| Formula | Symmetry | Case | Functional | Remark | Result |
|---|---|---|---|---|---|
| SnAsSe3 | - | sheet, two layers, turned 180°, Se over a deeper Se | rev-vdW-DF2 | - | mean density of states in a window of roughly ±0.2 eV centred on E_F 0.535 states/eV per atom |
| InTi3C | Cmcm | - | r²SCAN | - | average volume per atom 15.4 Å^3/atom |
| zinc-blende calcium monotelluride | - | - | r²SCAN+rVV10 | without LO-TO splitting | maximum zone-center phonon frequency (no LO-TO splitting) 182 cm⁻¹ |
| Sc6Ru5Pt | Cmmm | - | r²SCAN | - | DOS(E_F) 0.54 per eV per atom |
| ScAsO3 | P6_322 | - | r²SCAN+rVV10 | - | average volume per atom 14.4 Å^3/atom |
| FeMnCoS4 | P4_122 | - | r²SCAN | - | formation energy from the elements -0.65 eV atom⁻¹ |
| YNi4PSe4 | R3 | - | r²SCAN+rVV10 | - | average volume per atom 19.1 Å^3/atom |
| Hf6IrSn | R-3 | - | r²SCAN | - | unscreened intraband plasma energy 2.58 eV; lowest unscreened intraband plasma energy over electric-field directions 2.33 eV; lowest plasmon energy ħω_pl 16.51 eV; solar absorptance of an opaque sample 43 %; luminous transmittance T_lum for a 10 nm thin film 21 %; width of the photon-energy range with hyperbolic dispersion 0.00 eV |
| Mo3Ba2As3 | P-6m2 | - | r²SCAN | - | Bader volume averaged over Ba sites 28.8 Å3; Bader volume averaged over Mo sites 15.2 Å3; Bader volume averaged over As sites 30.3 Å3 |
| Mn4Na8O11 | P1 | - | HSE | - | maximum magnitude of the atomic-sphere moment μ(Mn) 3.23 Bohr magnetons |
| Al2GaFeMg2O8 | P222_1 | - | Boltzmann equation in r²SCAN+U | - | coherence fraction κ_C/κ_L at room temperature (r2SCAN+U, BTE) 3.67 %; average frequency-normalised phonon broadening at room temperature from r2SCAN+U Boltzmann transport calculations 1.14 % |
| SrCuSi4O10 (strontium copper tetrasilicate) | P4/ncc | - | r²SCAN+U | - | magnetization 0.055 T |